First-principles data

DFT-r2SCAN gives the N 1s XPS peak of θ-TaN (reference: TiN, in space group 225) a XPS binding energy referenced to E_F of 397.95 eV, a core-level binding energy shift of 0.78 eV, a core-level shift in the initial-state approximation of 0.36 eV and a relaxation contribution to the binding energy shift of 0.42 eV.

r2SCAN, with independent particles predicts that Li3Ho5S8 (space group R-3m) has a thin-film extinction coefficient (k) at λ = 365 nm of 0.11 and a film n at 365 nm of 2.62.

r2SCAN+rVV10 predicts that InCl2 (space group Pnna) has a c_v at 298 K of 0.383 J g⁻¹ K⁻¹.

rev-vdW-DF2 predicts that Sr2N (space group R-3m) has an average volume per atom of 28.9 A^3/atom.

SevenNet-0 (machine-learned potential) predicts that AlPt2In (space group Cmcm) has a frequency of the lowest Γ-point optical mode (negative values denote imaginary frequencies) of 46.46 cm^-1.

r2SCAN + SOC gives Al2Se3 (space group I41md) a band gap E_g including spin-orbit coupling (r2SCAN) of 2.97 eV. Experimentally, Al2Se3 (defect wurtzite, P63mc) has a band gap of 3.1 eV (300 K).

r2SCAN shifted to the HSE06 gap gives Tl2CrTi2S6 (space group P-1) a n (λ = 589 nm, E at 33° to b) of 1.91, a refractive index at 22° from [001] at a wavelength of 589 nm of 3.21 and a n (λ = 589 nm, E at 27° to a) of 3.49.

DFT-r2SCAN predicts that Mg2PdAu (space group Fm-3m) has a bare conduction-electron plasma energy E_p of 8.20 eV, a lowest plasmon energy of 14.04 eV, a Q_LSP (−ε′/ε″) at 633 nm of 1.8, a solar absorptance of an opaque sample of 19 %, a T_lum (film thickness 10 nm) of 37 % and an average imaginary part of the interband relative permittivity (800–2500 nm) of 18.

Boltzmann equation in r2SCAN, with Sc's mass set to 114.8 gives Sc2In4O9 (space group P-3c1) (temperature: 300, mass of: Sc, mass: 114.8) an average lattice thermal conductivity at room temperature (BTE, r2SCAN) with the atomic mass of one element changed of 13.00 W m-1 K-1, a largest eigenvalue of κ_lat (r2SCAN, phonon BTE, T = 300 K, one element's mass altered) of 13.33 W m-1 K-1, a κ_lat along the lowest-conductivity axis (T = 300 K, BTE, r²SCAN, mass of one atomic species changed) of 12.83 W m-1 K-1, a lattice thermal conductivity anisotropy κ_max/κ_min at room temperature with one element's mass changed (BTE, r2SCAN) of 1.04, a r2SCAN BTE isotope-pure κ_ph at room temperature, averaged over directions, with one element assigned a different mass of 13.09 W m-1 K-1 and an average phonon linewidth-to-frequency ratio at room temperature from the r2SCAN Boltzmann transport equation with the mass of one element modified of 1.96 %.

r2SCAN with HSE06 band edges predicts that a Dy atom occupying a Ba lattice site in BaZrO3 (space group I4/mcm) (remark: further charges may be stable; 4f levels left out) has a (+/0) CTL above the VBM of 4.70 eV and a (+/0) CTL below the CBM of 0.00 eV.

r2SCAN+U predicts that BaCo2(PO4)2 (space group P-3) has a largest spin magnetic moment in an atom-centered sphere of 2.50 Bohr magnetons.

DFT-r2SCAN predicts that Sc2Mn3Si (space group P63/mmc) has a spontaneous magnetization of 0.34 T and a spin polarization of the density of states at the Fermi level of -8 %.

r2SCAN+rVV10 gives C13H14FeO5 (space group P-1) an electron effective mass for density of states calculations of 9.0 m0, a CB effective density of states at room temperature of 6.8e+20 cm⁻³, a splitting between the lowest and second-lowest conduction bands of 0.01 eV, a valence-band hole effective mass of 16 m0, a hole DOS mass m_dh of 11 m0 and an effective valence band density of states (300 K) of 8.9e+20 cm⁻³.

DFT-r2SCAN gives SnPO4 (space group C2/m) an electric field gradient (EFG) V_zz at phosphorus nuclei of -3.13 ×10²¹ V/m² and a P-site field-gradient asymmetry parameter of 0.04.

DFT-r2SCAN predicts that Li2Lu2Pd2SiGe (space group R3m) (superlattice, 1/1 stacking) has an average volume per atom of 16.1 A^3/atom.

DFT-r2SCAN gives Pd2AuBi (space group P4/mmm) an imaginary part of the interband dielectric function at 0.5 eV of 43, an imaginary part of the interband dielectric function at 0.75 eV of 32, an imaginary part of the interband dielectric function at 1 eV of 35, an imaginary part of the interband dielectric function at 1.25 eV of 35, an imaginary part of the interband dielectric function at 1.5 eV of 30 and an imaginary part of the interband dielectric function at 2 eV of 24.

r2SCAN+rVV10 predicts that amorphous Si0.7Sr0.3OxNy (N/(N+O) = 0.18) (remark: a learned potential made the glass) has a specific heat capacity in the harmonic approximation at 500 K of 0.739 J g⁻¹ K⁻¹ and a specific heat capacity in the harmonic approximation at 600 K of 0.781 J g⁻¹ K⁻¹.

r2SCAN+rVV10 predicts that Ba8As3PBr4 (space group R-3m) has an average volume per atom of 37.8 A^3/atom.

DFT-r2SCAN predicts that Ti4As3 (space group I-43d) has an elongation ratio of the Wulff shape of 1, an equilibrium crystal shape (ECS) flatness of 1, an average surface energy γ_avg of the Wulff particle of 1.346 J m-2, an E_form (5 nm NP) of -0.825 eV atom⁻¹ and a degree of sphericity of the equilibrium crystal habit of 0.96.

r2SCAN+rVV10 with HSE06 band edges predicts that the Ba self-interstitial in LiBaAs (space group P-6m2) (remark: further charges may be stable) has a N_unpaired (q = +2) of 0.00 and a N_unpaired (q = +1) of 1.

DFT-r2SCAN gives Ba2Sc2(B2O5)(BO3)2 (space group C2/c) (remark: without LO-TO splitting) a highest-frequency Γ mode without LO–TO splitting of 1438 cm^-1.

DFT-r2SCAN predicts that SrGdF5 (space group C2/c) has an E_above_hull of 11 meV atom⁻¹, a cohesive energy of 5.79 eV atom⁻¹ and a density ρ of 5.76 g/cc.

r2SCAN+rVV10 predicts that GaSe2 (space group P-1) has a 45 component of the elastic stiffness tensor in Voigt notation of -2.4 GPa, a 46 component of the elastic stiffness tensor in Voigt notation of -6.3 GPa and a 56 component of the elastic stiffness tensor in Voigt notation of -0.2 GPa.

DFT-PBE predicts that chalcopyrite ZnSnP2 (space group I-42d) has an elastic modulus C33 of 102 GPa, an elastic modulus C44 of 50.8 GPa and an elastic modulus C66 of 50.5 GPa.

DFT-r2SCAN gives V2Co3Ni3 (space group Pmmm) a NN Co–Ni separation of 2.47 Å, a NN V–Co separation of 2.47 Å and a nearest-neighbour spacing d(Ni–Ni) of 2.48 Å.

PET-MAD-S 1.6 (machine-learned potential) predicts that NiTe2 (space group Pa-3) (on the lattice of PdTe2) has a longitudinal wave velocity of the polycrystalline aggregate of 2.736 km s⁻¹, a speed of sound (shear waves, polycrystal) of 1.388 km s⁻¹ and an elastic-constant Debye temperature T_D of 157.8 K.

DFT-PBEsol gives InGa3N4 (space group R3m) (+4.5% shear strain between [0001] and [1-100]) a directionally averaged hole effective mass (harmonic mean) of 0.324 m0, a total energy per atom referenced to zero strain of 5.708 meV atom⁻¹ and a τ_shear of 3.325 GPa.

HSE06 + SOC predicts that Hf2ZrSe6 (space group C2/m) has a S (undoped, 600 K) of 10 μV K⁻¹ and a S (undoped, 900 K) of -27 μV K⁻¹.

DFT-PBEsol gives Na2SnZrSe2S2 (space group P2/m) an enthalpy of formation of -1.14 eV atom⁻¹.

r2SCAN+rVV10 gives the VTe2/ML α-In2Se3 (octahedral In down) contact an unrelaxed work of separation W_sep of 0.267 J m-2, an out-of-plane spacing between the 2D layer and the electrode of 3.56 Å, a contact work function of 4.83 eV and a vacuum level with the sheet relative to that without it of -0.876 eV.

HSE06+D3(BJ) gives TiSn3SSe7 (space group P3m1) a conduction-band effective mass of 0.58 m0.

SCAN predicts that TaV2N3 (space group P63mc) has an electronic density of states near the Fermi level (within about 0.4 eV) of 0.507 states/eV per atom.